DFT results

Compound & Symmetry & Case & Functional & Remark & Result \\
\hline
CoPd3In2Se6 & P-3m1 & - & DFT (r2SCAN) & - & EFG tensor eigenvalue V$_{zz}$ for Co 1.87 ×10²¹ V/m²; EFG asymmetry parameter η at the Co site 0.00; Co quadrupolar coupling constant C$_{Q}$ (absolute value) 19.0 MHz; highest-frequency Co NQR line 4.08 MHz; EFG tensor eigenvalue V$_{zz}$ for In -6.07 ×10²¹ V/m²; EFG asymmetry parameter η at the In site 0.00 \\
CaSn(BO3)2 & R-3 & interstitial H, in the growth that favours it most & r2SCAN with HSE06 band edges & - & charge-state +1 formation energy (E$_{F}$ at the VB maximum) -1.86 eV; charge-state 0 formation energy (E$_{F}$ at the VB maximum) 2.87 eV; charge-state -1 formation energy (E$_{F}$ at the VB maximum) 6.40 eV \\
Cl$_{2}$La$_{3}$Si$_{3}$ & C2/m, monoclinic & - & r2SCAN+rVV10 & - & elastic stiffness constant C$_{11}$ 116 GPa; elastic stiffness constant C$_{12}$ 48.7 GPa; elastic stiffness constant C$_{13}$ 33.7 GPa; elastic stiffness constant C$_{22}$ 105 GPa; elastic stiffness constant C$_{23}$ 46.8 GPa; elastic stiffness constant C$_{33}$ 118 GPa \\
C$_{2}$GeTa$_{4}$Zn & P$\bar{6}$m2, hexagonal & - & DFT (r2SCAN) & - & lightness in the CIE L*a*b* color space 76; CIE 1976 a* coordinate -4; CIELAB b* 6; CIELAB chroma 7 \\
CdSeTeZn & Cc, monoclinic & - & r2SCAN + SOC & - & S (undoped, highest-σ direction, 600 K) -593 uV/K; S (undoped, highest-σ direction, 900 K) -419 uV/K; S (undoped, second-best conducting axis, 600 K) -754 uV/K; S (undoped, second-best conducting axis, 900 K) -492 uV/K; thermopower S at 600 K (undoped, direction of third-highest electrical conductivity) -814 uV/K; thermopower S at 900 K (undoped, direction of third-highest electrical conductivity) -522 uV/K \\
Ca$_{3}$MgO$_{4}$ & Cmmm, orthorhombic & -1.6% uniaxial strain along [001] & DFT (r2SCAN) & - & volume 13 Å³ per atom \\
CuO$_{8}$P$_{2}$Ra$_{2}$ & C2/m, monoclinic & - & r2SCAN+U & - & volume 17 Å³ per atom \\
Mg$_{4}$S$_{10}$SeTe & P$\bar{1}$, triclinic & at 3 GPa & M11-L & - & density of electronic states g(E) within roughly 0.4 eV on either side of the Fermi level 0.227 states/eV per atom \\
CuI$_{4}$Li$_{3}$ & Amm2, orthorhombic & - & hybrid DFT (HSE06) & - & volume 31 Å³ per atom \\
Ba$_{2}$S$_{2}$Se$_{2}$Zr & I4/mmm, tetragonal & at 300 K & r2SCAN+rVV10 & - & lattice thermal conductivity along the a axis 2.7 W m-1 K-1; lattice thermal conductivity κ$_{l}$ in the b direction 2.7 W m-1 K-1; κ$_{lat}$ (c axis) 1.3 W m-1 K-1 \\
glassy Ge$_{25}$Si$_{26}$Te$_{25}$Se$_{24}$ (at.%) & - & - & r2SCAN+rVV10 & a learned potential made the glass & density ρ 4.337 g/cm^3; Young modulus 30.165 GPa; average atomic coordination 2.997; average distance between bonded atoms 2.471 Å; E$_{form}$ -0.059 eV per atom \\
GeSi11C12 & Pm & - & r2SCAN+rVV10 & - & volume 10 Å³ per atom \\
Ir$_{4}$P$_{3}$TiY$_{2}$ & P$\bar{4}$m2, tetragonal & - & DFT (r2SCAN) & - & spectral position of the reflectivity minimum 660 nm; minimum reflectance of the dip 39 % \\
AlCuSe$_{4}$Zn$_{2}$ & I$\bar{4}$2m, tetragonal & valence-band holes & HSE06 + SOC & - & Seebeck coefficient S at T = 900 K and doping concentration 1e+18 cm⁻³ 713 uV/K; Seebeck coefficient S at T = 900 K and doping concentration 1e+19 cm⁻³ 515 uV/K; Seebeck coefficient S at T = 900 K and doping concentration 1e+20 cm⁻³ 323 uV/K; Seebeck coefficient S at T = 900 K and doping concentration 1e+21 cm⁻³ 159 uV/K \\
indium gallium zinc oxide & Cmcm, orthorhombic & N$_{O}$ center, site 8g at 0.24 0.51 0.25 & r2SCAN with HSE06 band edges & - & (0/-) thermodynamic transition level above the valence band edge 1.37 eV; (0/-) thermodynamic transition level below the conduction band edge 1.37 eV \\
Bi2In4S9 & P-3c1 & Bi vacancy & hybrid DFT (HSE06) & - & (-/3-) thermodynamic transition level above the valence band edge 0.98 eV; (-/3-) thermodynamic transition level below the conduction band edge 0.97 eV \\
MgSe$_{4}$SnSr & Fdd2, orthorhombic & - & revPBE+D3 & - & heat of formation -1.1 eV per atom \\
Ag$_{4}$AuPd$_{5}$ & P4/mmm, tetragonal & - & DFT (r2SCAN) & - & small-sphere absorption in water over the 400–700 nm range 22 μm²/μm³; small-sphere absorption in water over the 700–1350 nm range 5.9 μm²/μm³ \\
Se$_{4}$TiZr & P2/m, monoclinic & - & r2SCAN + SOC & The undoped crystal's own electrons and holes change the coefficient by 10 μV/K or more up to 10¹⁹ per cm³ at 300 K, up to 10²⁰ at 600 K and up to 10²⁰ at 900 K, and the second set's often at heavier doping and lower temperature too. Those values hang on the overlap, and on giving electrons and holes the same relaxation time. r2SCAN can close a real gap. HSE06 gives these bands a gap of 0.23 eV & thermopower S at room temperature (undoped, direction of third-highest electrical conductivity) 71 uV/K; thermopower S at 600 K (undoped, direction of third-highest electrical conductivity) 129 uV/K; thermopower S at 900 K (undoped, direction of third-highest electrical conductivity) 140 uV/K \\
Au$_{7}$Rb$_{3}$ & Cmmm, orthorhombic & - & DFT (r2SCAN) & - & modulus of rigidity (G) 17.2 GPa; Young modulus 46.8 GPa; Poisson coefficient 0.36; density ρ 9.86 g/cm^3; hydrostatic bulk modulus 53.4 GPa; universal elastic anisotropy index 1.6 \\
CBTS & P3$_{1}$21, trigonal & n-type carriers & HSE06 + SOC & - & Seebeck coefficient S at T = 600 K and doping concentration 1e+18 cm⁻³ -392 uV/K; Seebeck coefficient S at T = 600 K and doping concentration 1e+19 cm⁻³ -204 uV/K; Seebeck coefficient S at T = 600 K and doping concentration 1e+20 cm⁻³ -67 uV/K \\
AsCrNdO & P4/nmm, tetragonal & - & DFT (r2SCAN) & - & neodymium 5d occupation number per atom 1.5; occupied Nd 5d band centre relative to E$_{F}$ -4.05 eV; chromium 3d occupation number per atom 5.0; occupied Cr 3d band centre relative to E$_{F}$ -1.95 eV; arsenic 4s occupation number per atom 1.6; occupied As 4s band centre relative to E$_{F}$ -11.04 eV \\
Fe$_{3}$Ir$_{12}$Ru & P4/mmm, tetragonal & 99Ru Mössbauer parameters & DFT (r2SCAN) & - & ruthenium isomer shift referenced to metallic ruthenium -0.17 mm/s; Ru Mössbauer quadrupole coupling constant e²qQ -0.07 mm/s; EFG tensor eigenvalue V$_{zz}$ for Ru -0.89 ×10²¹ V/m²; EFG asymmetry parameter η at the Ru site 0.51 \\
AlFe$_{6}$V$_{5}$ & Immm, orthorhombic & - & r2SCAN + SOC & - & hardness parameter κ 0.70; theoretical maximum energy product 29 kJ/m³; spin contribution to the magnetization 0.38 T \\